DFT-PBEsol gives La3Ni2O7 (space group I4/mmm, tetragonal) (remark: doubtful) a volume of the unit cell (24 atoms) of 287.8 Å³.
DFT-PBEsol gives In3Al2PAs4 (space group R3m, rhombohedral) a volume of the unit cell (hexagonal axes) of 762.4 Å³ and a number of atoms in the cell of 30.
DFT-PBE predicts that Ti7Rh (space group C2/m, monoclinic) has a volume of the unit cell (16 atoms) of 265.1 Å³.
DFT-r2SCAN gives Li3Ga3Te2S4 (space group I-42d) a volume of the unit cell of 1099 Å³ and a number of formula units Z of 4.
DFT-HSE06 gives D024 ZrPd3 (space group P63/mmc) a volume of the unit cell of 254.7 Å³ and a number of formula units Z of 4.
DFT-PBE predicts that La2TiFeO6 (space group P4/mmm) has a volume of the unit cell (10 atoms) of 122.3 Å³ and a volume per atom of 12.23 Å³.
rVV10 predicts that A15 Nb3Ge (space group Pm-3n) has a volume of the unit cell of 140.5 Å³, a number of atoms in the cell of 8 and a volume per atom of 17.56 Å³.
DFT-r2SCAN gives Nb2V3Fe (space group R-3m, rhombohedral) a volume of the unit cell (hexagonal axes, Z = 3) of 260.3 Å³.
r²SCAN+D3(BJ) gives Ge2SnS3Se3 (space group P3m1, trigonal) a volume of the unit cell of 201.8 Å³ and a number of atoms in the cell of 9.
vdW-DF-C09 gives SnSeTe (space group P63mc, hexagonal) a volume of the unit cell (Z = 2) of 169.8 Å³.
r²SCANh predicts that Ca6Cu5AuBiP5 (space group P-62m, hexagonal) has a volume of the unit cell (Z = 1) of 357.3 Å³ and a volume per atom of 19.85 Å³.
DFT-r2SCAN gives Cu2ZnGeTeS3 (space group Cm) a volume of the unit cell (Z = 2) of 327.2 Å³.
DFT-r2SCAN predicts that PtPd8 (space group I4/mmm, tetragonal) has a volume of the unit cell of 269.1 Å³ and a number of formula units Z of 2.
PET-OMat-S (machine-learned potential) gives Sr3Mg3N4 (space group P2/m, monoclinic) a volume of the unit cell (Z = 1) of 186.6 Å³.
SevenNet-l3i5 (machine-learned potential) predicts that Na2KSe3 (space group Amm2) has a volume of the unit cell of 714.4 Å³ and a number of formula units Z of 4.
r²SCAN+rVV10 gives CeTeSe (space group Immm, orthorhombic) a volume of the unit cell (Z = 4) of 353.4 Å³.
PBE+D3 gives GaN a volume of the unit cell of 46.81 Å³ and a number of atoms in the cell of 4.
B3LYP predicts that FeAl (space group Pm-3m, cubic) has a volume of the unit cell of 27.16 Å³, a number of formula units Z of 1 and a volume per atom of 13.58 Å³.
PET-MAD-S 1.6 (machine-learned potential) predicts that FeB-type HfSi has a volume of the unit cell of 135.5 Å³ and a number of atoms in the cell of 8.
DFT-r2SCAN predicts that Ru8BeGa23 (space group C2/m) has a volume of the unit cell of 1112 Å³ and a number of formula units Z of 2.
r²SCAN+D3(BJ) gives VSnS3Se (space group P3m1, trigonal) a volume of the unit cell of 127.3 Å³ and a number of atoms in the cell of 6.
DFT-PBEsol predicts that HfFePb (space group Pnma, orthorhombic) has a volume of the unit cell of 218.0 Å³, a number of atoms in the cell of 12 and a volume per atom of 18.17 Å³.
HSEsol gives Ru6Zn4SiGe (space group C2/m, monoclinic) a volume of the unit cell (24 atoms) of 309.4 Å³.
DFT-PBEsol predicts that La2Y2O (space group P4/mmm, tetragonal) has a volume of the unit cell (5 atoms) of 127.0 Å³.